r²SCAN predicts that intermetallic V3Zn3Al in P6_3/m has a volume of the unit cell of 196.7 Å³ and a number of formula units Z of 2. GGA-PBEsol gives Zn2STe in P3m1 a volume of the unit cell of 280.9 Å³ and a number of atoms in the cell of 12. LDA gives scheelite SrWO4 in I41/a a volume of the unit cell (Z = 4) of 330.4 Å³ and a volume per atom of 13.77 Å³. r²SCAN predicts that BaPd3Ge2 in Imma has a volume of the unit cell of 469.9 Å³, a number of atoms in the cell of 24 and a volume per atom of 19.58 Å³. r²SCAN predicts that palladium germanide (Pd2Ge3) in P6_3/mmc has a volume of the unit cell (Z = 2) of 175.8 Å³. GGA-PBEsol gives tantalum niobium nitride (TaNb5N6) in P-6 a volume of the unit cell of 134.3 Å³ and a number of formula units Z of 1. r²SCAN predicts that magnesium nickel oxide (MgNi2O3) in Immm has a volume of the unit cell (Z = 2) of 109.9 Å³ and a volume per atom of 9.159 Å³. HSE gives intermetallic WRh4 in I4/mmm a volume of the unit cell (10 atoms) of 139.6 Å³. LDA gives V5Ni in P2/m a volume of the unit cell (Z = 1) of 72.31 Å³. GGA-PBEsol gives ScRuIn in I4mm a volume of the unit cell (6 atoms) of 105.9 Å³. r²SCAN gives RbCrH2O in C2 a volume of the unit cell of 562.4 Å³ and a number of formula units Z of 8. HSE06+D3 gives Rb11SbTe4 in I4/m a volume of the unit cell (Z = 2) of 1455 Å³ and a volume per atom of 45.46 Å³.